DFT results

We ran r2SCAN, quasi-harmonic to first order, at constant pressure, with the electrons' part, if any on tetragonal Cu13Al3 [P4/mmm, No. 123] and found that its heat capacity at constant pressure at room temperature (r2SCAN) is 386 J/(mol K).
We ran PET-OMat, harmonic, on a structure that the potential relaxed and DFT didn't on TiIn2Sn [P2/m] and found that its upper-to-lower edge frequency ratio of the lowest phonon band gap (machine-learning potential, 1 if no gap) is 1, its zero-point vibrational energy (ZPVE) from a machine-learning interatomic potential is 22.0 meV per atom and its harmonic lattice entropy at 298 K from ML force field phonons is 166.8 J/(mol K).